Simulation summary

Formula  Space group  Case  Theory  Result  expt.
RaBaCu₄As₄  P4/nmm  -  DFT-r2SCAN  formation energy -0.58 eV per atom  -
α-Hf  -  +3% shear deformation between [0001] and [112̄0]  DFT-PBE  density of states within about 0.2 eV of the Fermi level 0.807 states/eV per atom; mean Fermi velocity 3.864 10⁵ m/s; energy relative to the unstrained cell 3.684 meV/atom; shear stress 1.670 GPa  -
Ta2Nb4OsAu2  I4/mmm  -  DFT-r2SCAN  density 13.89 g/cm³; energy above competing phases 229 meV/atom; cohesive energy 6.33 eV/atom; states at Fermi level 1.09 per eV per atom  -
W2SSe3  P2/m  sheet, 2 layers  PBE0@PBE  surface ionization energy 5.29 eV  -
Cs2PbF6  P-3m1  -  DFT-r2SCAN  electronic permittivity by r2SCAN 2.34  -
InGaAlP3  Cm  -  DFT-PBEsol  static dielectric constant 12.4  -
NiRhCl₆  P312  -  r2SCAN+U  formation energy -0.79 eV per atom  -
WMo₃  P2/m  -  DFT-r2SCAN  density of states within about 0.2 eV of the Fermi level 0.522 states/eV per atom; mean Fermi velocity 7.688 10⁵ m/s; shear modulus (Hill average) 135.7 GPa; Young's modulus (Hill average) 351.2 GPa; Drude plasma energy (mean over directions) 8.156 eV; resistivity times mean free path, ρλ (mean over directions) 6.846 10⁻¹⁶ Ω m²  -
AgGaSe₂  P4̄m2  -  r2SCAN+rVV10 with independent particles and r2SCAN+rVV10's gap  electronic permittivity by independent particles 8.79; spread of the onset of absorption between polarisations 0.65 eV  AgGaSe2 (chalcopyrite, I-42d): electronic permittivity 6.8
Ni3Se4  Fd-3m  -  DFT-r2SCAN  largest atomic moment 0.47 μB; magnetisation 0.04 T; size of the spin polarisation at Fermi level 57 %  -
KGe₅P₇  Pmc2₁  -  r2SCAN+rVV10  formation energy -0.14 eV per atom  -
low-cristobalite AlPO₄  C222₁  -  DFT-PBE  density 2.14 g/cm³; energy above competing phases -96 meV/atom; cohesive energy 5.86 eV/atom  density 2.28 g/cm³ (orthorhombic (pseudotetragonal), calculated from X-ray cell)